| crystal | symmetry | theory | color coordinate L* | CIELAB a* | CIE b* | CIE 1976 a,b chroma |
|---|---|---|---|---|---|---|
| TiCuGeSi | P4/nmm | r2SCAN meta-GGA | 78 | -1 | 4 | 5 |